Compound & Space group & System & Theory & Remark & Result \\
\hline
monoclinic SrLaN$_{4}$ & C2, monoclinic & - & DFT-PBEsol & - & lowest optical phonon at the zone centre (negative if imaginary) 115.5 cm⁻¹; electron-phonon coupling constant λ 0.385; electrons' mean free path at 300 K 6.465 nm \\
TlInSnBr6 & P312 & - & r²SCAN+rVV10 shifted to the HSE06 gap & - & refractive index at long wavelengths 2.08; electronic permittivity 4.33; refractive index at 589 nm 2.19; birefringence at long wavelengths 0.035; birefringence at 589 nm 0.036; onset of direct absorption at 1 per μm 3.01 eV \\
orthorhombic Bi$_{2}$InS$_{4}$ & Pbam, orthorhombic & (110) facet, Bi termination above S & DFT-r2SCAN & - & work function 3.64 eV \\
P6$_{3}$mc GaN(10$\bar{1}$0) with a Fd$\bar{3}$m LaMg$_{2}$(111) overlayer & - & - & r²SCAN+rVV10 & this method failed a lab check: work of separation & work of separation 2.73 J/m² \\
triclinic Au$_{2}$SnF$_{8}$ & P$\bar{1}$, triclinic & for T = 300 K & r²SCAN+rVV10 & - & median speed (heat carriers along the best direction) 1.3 km/s; median lifetime (heat carriers along the best direction) 4.4 ps \\
triclinic PbAu$_{2}$O$_{5}$ & P1, triclinic & - & r²SCAN+rVV10 & - & formation energy -0.49 eV/atom \\
AlSb(110) covered by V$_{3}$Pt & - & - & r²SCAN with HSE06 band edges & this method failed its lab check & electron barrier 0.88 eV; hole barrier 0.69 eV \\
U2Hf & P6/mmm & - & DFT-HSE06 & - & density of states within about 0.2 eV of the Fermi level 0.958 states/eV per atom; mean Fermi velocity 3.495 10⁵ m/s \\
Na4GeO4 & P-1 & Ni on Ge's site & DFT-HSE06 & - & transition level above valence band (+1/0) 0.61 eV; transition level below conduction band (+1/0) 4.04 eV; transition level above valence band (0/-1) 2.19 eV; transition level below conduction band (0/-1) 2.47 eV \\
3C-SiC & F-43m & Fe on C's site & r²SCAN with HSE06 band edges & - & emission width at 300 K (hole capture at charge 0) 0.42 eV \\
monoclinic C$_{9}$H$_{8}$O & P2$_{1}$/c, monoclinic & - & r²SCAN+rVV10 & - & volume 9.2 Å³/atom \\
V7Ge & Pm-3 & - & DFT-PBEsol & - & Poisson's ratio (Hill average) 0.304; longitudinal speed of sound in a polycrystal 6.800 km/s; transverse speed of sound in a polycrystal 3.606 km/s; elastic Debye temperature 509.8 K \\
Sr2Pd4Ge3Si & P-4m2 & - & DFT-r2SCAN & - & permittivity at 633 nm (ε1) -11; permittivity at 633 nm (ε2) 10 \\
monoclinic Y$_{2}$Ni$_{2}$Cu$_{3}$ & C2/m, monoclinic & - & DFT-r2SCAN & - & shear modulus 35.9 GPa; Young's modulus 96.6 GPa; Poisson ratio 0.35; density 7.17 g/cm³; hydrostatic bulk modulus 104 GPa; universal anisotropy index 0.72 \\
monoclinic ZrNbMo$_{2}$SiGe & P2$_{1}$, monoclinic & 2:2 superlattice & DFT-HSE06 & - & density of states within about 0.4 eV of the Fermi level 0.461 states/eV per atom \\
monoclinic NiS$_{6}$F$_{2}$ & C2/m, monoclinic & (010) facet, F termination above 2 S & r²SCAN+rVV10 & - & tensile surface stress averaged over directions 0.2 N/m \\
monoclinic Na$_{2}$SrSn$_{4}$ & C2/c, monoclinic & - & DFT-r2SCAN & - & density 4.76 g/cm³ \\
Sr3O2Cl2 & C2/m & - & r²SCAN+rVV10 shifted to the HSE06 gap & - & refractive index at 589 nm (at 44° from a) 1.72; refractive index at 589 nm (at 15° from c) 1.74; refractive index at 589 nm (along b) 1.75 \\
hexagonal RbNa$_{6}$Hg$_{4}$ & P$\bar{6}$m2, hexagonal & - & DFT-r2SCAN & - & absorption of a small sphere in water (400 to 700 nm) 70 μm²/μm³; absorption of a small sphere in water (700 to 1350 nm) 5.0 μm²/μm³ \\
Zr2Ti3N5 & Immm & - & r²SCAN+SOC & - & theoretical band gap 0.00 eV \\
Sr2Pd3In & R-3m & - & optB88-vdW & - & density of states within about 0.2 eV of the Fermi level 0.438 states/eV per atom \\
orthorhombic BaCaMgAsP & Cmc2$_{1}$, orthorhombic & $\mathrm{La_{Ca}}$ center & DFT-HSE06 & further charges may be stable & transition level above valence band (+1/0) 1.29 eV; transition level below conduction band (+1/0) 0.02 eV \\
cubic Zr$_{6}$Cu$_{16}$Al$_{7}$ & Fm$\bar{3}$m, cubic & (311) facet & DFT-r2SCAN & - & surface energy 2.12 J/m2 \\
orthorhombic C$_{3}$H$_{8}$MnN$_{2}$O$_{6}$ & Pna2$_{1}$, orthorhombic & - & r²SCAN+U+rVV10 & - & electron mass (along a) 4.3 m_e; electron mass (along b) 7.2 m_e; electron mass (along c) 15 m_e \\
orthorhombic Cu$_{4}$TiTe$_{2}$S$_{2}$ & Fmm2, orthorhombic & - & DFT-PBEsol & - & theoretical band gap 0.77 eV \\
LaCu3Zn2 & P6/mmm & - & DFT-r2SCAN & - & formation energy -0.22 eV/atom \\
orthorhombic Ca$_{3}$YIn$_{2}$ & Pmc2$_{1}$, orthorhombic & - & DFT-r2SCAN & - & colour CIELAB (L*) 79; colour CIELAB (a*) -1; colour CIELAB (b*) 5; colour CIELAB (C*) 5 \\
rhombohedral InGeTe & R$\bar{3}$m, rhombohedral & (0001) facet, Te termination above In & r²SCAN+rVV10 & - & outer atoms move out from slab middle (Te) -0.01 Å \\
orthorhombic potassium pentasulfide (K$_{2}$S$_{5}$) & P2$_{1}$2$_{1}$2$_{1}$, orthorhombic & - & r²SCAN + SOC & - & undoped Seebeck coefficient (a, 900 K) -184 μV/K; undoped Seebeck coefficient (b, 900 K) -635 μV/K; undoped Seebeck coefficient (c, 900 K) -1091 μV/K \\
Sr4Nb3VO12 & Im-3m & - & DFT-HSE06 & - & theoretical band gap 0.00 eV \\
monoclinic CaAgSn$_{2}$S$_{4}$ & P2/m, monoclinic & - & DFT-r2SCAN & - & width of hyperbolic range 0.00 eV; mean interband ε2 from 800 to 2500 nm 5.3 \\
orthorhombic HfPt$_{3}$Cu$_{2}$Be$_{12}$ & Imm2, orthorhombic & - & DFT-PBEsol & - & volume 9.9 Å³/atom \\